Simulation summary

tetragonal MnTiW (I4mm) by r2SCAN => shear modulus 119 GPa, Young's modulus 304 GPa, Poisson ratio 0.28, density 11.3 g/cm³, hydrostatic bulk modulus 231 GPa, universal anisotropy index 0.12
Na2CaUCl8 (P2/m) by r²SCAN+U => formation energy -2.23 eV per atom
MoRu3Ni2 (Amm2) by LDA => density of states within about 0.2 eV of the Fermi level 1.049 states/eV per atom
P21/m In6S7(001) on Fd-3m C(111) by r²SCAN+rVV10 => shortest distance across 1.84 Å
Fe6GaSi (P4/mmm) by r2SCAN => percent change of axes for 1 percent of volume (a) 0.34, percent change of axes for 1 percent of volume (c) 0.32
triclinic Cl₉PRe (P1̄) by r²SCAN+rVV10 => mean on site force constant (Re) 326 N/m, mean on site force constant (P) 498 N/m, mean on site force constant (Cl) 120 N/m
4H-SiC (P63mc), Be on Si's site, site 2b at 1/3 2/3 0.25 by r²SCAN with HSE06 band edges (remark: further charges may be stable) => transition level above valence band (-1/-2) 1.25 eV, transition level below conduction band (-1/-2) 1.90 eV [expt.: SiC (phase not stated): defect level above the valence band = 0.42 eV (for Be, Hall mobility, acceptor, one of two levels of double acceptor, simplified analysis, Hall measurements)]
orthorhombic AsMnPd (Pnma) by r2SCAN => volume 16.0 Å³ per atom
La5MgAl4 (P4/mmm) by r2SCAN => formation energy -0.33 eV per atom
amorphous Hf2Si2O5N2, Sn on Si's site, mean over sites by HSE06 (remark: this method failed its lab check in oxides; a learned potential made the glass; the carrier often lies away from the defect) => transition level above valence band (+1/0) 0.72 eV, transition level below conduction band (+1/0) 3.66 eV
NbC(100)/BiOCl monolayer by r²SCAN+rVV10 => unrelaxed work of separation 0.440 J/m², spacing 3.037 Å, work function of the contact 3.720 eV, change of vacuum level on adding the sheet 0.511 eV
Bi2CuTiO6 (P21/c) by r²SCAN+U => formation energy -1.79 eV per atom
Co21Ge2B6 (Fm-3m) by r2SCAN => volume 9.7 Å³ per atom
trigonal Cu₂GeS₃ (P31m) by vdW-DF (remark: doubtful: it includes the strain energy of another functional's geometry) => energy relative to the Cmc21 structure 79.95 meV/atom
tetragonal AgGeInTe₄ (I4̄), conduction-band electrons by r²SCAN + SOC (remark: The undoped crystal's own electrons and holes change the coefficient by 10 μV/K or more up to 10¹⁹ per cm³ at 900 K, and the second set's often at heavier doping and lower temperature too. Those values hang on the gap, and on giving electrons and holes the same relaxation time. r2SCAN usually makes a gap too narrow. HSE06 gives these bands a gap of 1.10 eV) => Seebeck coefficient at 300 K (doping 1e+18 per cm³) -437 μV/K, Seebeck coefficient at 300 K (doping 1e+19 per cm³) -248 μV/K, Seebeck coefficient at 300 K (doping 1e+20 per cm³) -120 μV/K, Seebeck coefficient at 300 K (doping 1e+21 per cm³) -51 μV/K
monoclinic B₄Ga₈O₁₈ (Cm) by HSE06 => calculated least direct gap 4.84 eV, calculated band gap with spin-orbit coupling 4.82 eV [expt.: B4Ga8O18 (C2/m): band gap = 4.46 eV (powder, sol-gel synthesis)]
orthorhombic Ni₂Sb₂Ta (Pnma) by r²SCAN+rVV10 => states at Fermi level with spin-orbit coupling 0.52 per eV per atom
orthorhombic B₄Ca₂Ir₂Rh₃ (Fmmm) by r2SCAN => mean Bader charge (Ca) 1.43 e, mean Bader charge (Rh) -0.40 e, mean Bader charge (Ir) -0.83 e, mean Bader charge (B) 0.00 e
rhombohedral Sb₈Te₉ (R3̄m), (0001) face, top layer Te, then Sb, Te, Sb, Te, Te, Sb, Te, Sb, Te and Sb by r²SCAN+rVV10 => work function 4.45 eV
monoclinic AuNaO₈S₂ (P2₁/c) by r2SCAN => elastic constant (C44) 17.7 GPa, elastic constant (C55) 11.7 GPa, elastic constant (C66) 20.6 GPa, elastic constant (C15) 4.6 GPa, elastic constant (C25) 3.6 GPa, elastic constant (C35) 0.0 GPa
monoclinic Co₃Li₂O₆ (Cc) by r²SCAN+U => distance to the next valence band of its spin 0.00 eV
chalcopyrite CaGeN₂, nitrogen-site vacancy (VN), host decomposition products as atomic reservoirs by r²SCAN with HSE06 band edges (remark: The perfect crystal gains by a distortion that a defect or a carrier set off in another calculation, so it is probably unstable at 0 K, and these numbers are for the undistorted form) => formation energy with Fermi level at valence band top (charge -3) 13.20 eV
tetragonal P₂Si₂TaV (P4mm) by HSE06 => lowest optical phonon at the zone centre (negative if imaginary) 129.1 cm⁻¹
cubic AlMg₆S₈ (Fm3̄m) by r2SCAN => states at the Fermi level 0.54 per eV per atom
SmRu4Sn6 (I-42m) by r2SCAN => plasma frequency 1.51 eV, rms Fermi velocity 1.77 ×10⁵ m/s, resistivity times mean free path 39.6 ×10⁻¹⁶ Ω m², lowest plasma frequency 1.40 eV, highest plasma frequency 1.72 eV, resistivity times mean free path along best axis 30.6 ×10⁻¹⁶ Ω m²
tetragonal AgAsLi₂S₄ (I4̄2m) by PBEsol+D3(BJ) => formation energy -0.64 eV per atom
tetragonal Sb₁₆Si₇TiZn₈ (I4̄) by HSEsol => volume 27.0 Å³ per atom
cubic FePd₃Sb₄Sc₄ (P4̄3m), (110) face by r²SCAN+rVV10 => surface energy 1.49 J/m²
tetragonal Ga₁₀PdY₂ (I4/mmm) by r2SCAN => colour CIELAB (L*) 84, colour CIELAB (a*) -1, colour CIELAB (b*) 1, colour CIELAB (C*) 1
triclinic CaGe₂O₅ (P1̄), conduction-band electrons by r²SCAN + SOC => highest power factor over relaxation time (300 K) 2.5 ×10¹⁰ W/(m K² s), highest power factor over relaxation time (600 K) 6.8 ×10¹⁰ W/(m K² s), highest power factor over relaxation time (900 K) 12 ×10¹⁰ W/(m K² s)
tetragonal Ag₄Au₄Sn (I4/mmm) by r²SCAN+rVV10 => spin polarisation of the current, negative for the minority spin 0.00 %, root-mean-square Fermi velocity 11.18 10⁵ m/s, lowest plasma frequency of any direction 6.76 eV, resistivity times mean free path 11.6 10⁻¹⁶ Ω m², resistivity times mean free path, along the best axis 10.4 10⁻¹⁶ Ω m², resistivity times mean free path, along the worst axis 12.3 10⁻¹⁶ Ω m²
monoclinic GaInO₄Zn (P2/m), aluminum substitutional on gallium paired with a zinc-site vacancy (AlGa–VZn), compositionally ordered alloy by HSE06 (remark: the host may rearrange around Al_Ga–v_Zn(+1); a lower state of Al_Ga–v_Zn(+1) may be missing; Al_Ga–v_Zn can rearrange into a lower defect) => transition level above valence band (+1/-2) 1.19 eV, transition level below conduction band (+1/-2) 1.79 eV